| Crystal | Method | Hole mass (in the ab plane) [m_e] | Hole mass (along c) [m_e] |
|---|---|---|---|
| defect chalcopyrite HgIn2Te4 | r2SCAN+rVV10 | 0.43 | 0.54 |